tetragonal K5AgO2Te (space group #123)
functional: r2SCAN+rVV10
ratio of bulk modulus to shear modulus: 2.21
P-wave velocity VP: 3.77 km s⁻¹
transverse sound velocity: 2.00 km s⁻¹
mean sound velocity vm: 2.24 km s⁻¹
ΘD: 216 K
κ_min: 0.46 W/mK

hexagonal AgAuGa2O4 (space group #187)
functional: r²SCAN
ratio of bulk modulus to shear modulus: 3.22
P-wave velocity VP: 5.22 km s⁻¹
transverse sound velocity: 2.44 km s⁻¹
mean sound velocity vm: 2.75 km s⁻¹
ΘD: 358 K
κ_min: 1.1 W/mK